- tetragonal double perovskite NbFeSr2O6: HSE06 calculated lowest direct bandgap 3.59 eV